Within r²SCAN+rVV10, Sr8Cu4Mn6O15S4 (C2/m) is found to have a formation energy of -2.27 eV atom⁻¹.
Ti2Nb2VN5 (P3m1, no. 156) was studied in PBEsol, where its formation energy equals -1.41 eV atom⁻¹.
NbRu2Zn (Fm-3m, no. 225) was studied in r2SCAN, where its formation energy equals -0.33 eV atom⁻¹.
Within r2SCAN, beta-V4As3 is found to have a formation energy of -0.63 eV atom⁻¹.
Within RPA@r²SCAN, Ag2GaAlO4 (I-4, no. 82) is found to have a formation energy of -1.75 eV atom⁻¹.
Sr4Nb5O15 (C2/m, no. 12) was studied in r2SCAN, where its formation energy equals -3.12 eV atom⁻¹.
TiTa2Ir9 (P4/mmm, no. 123) was studied in r2SCAN, where its formation energy equals -0.77 eV atom⁻¹.
Ba2SeS6 (P-1, no. 2) was studied in r²SCAN+rVV10, where its formation energy equals -1.07 eV atom⁻¹.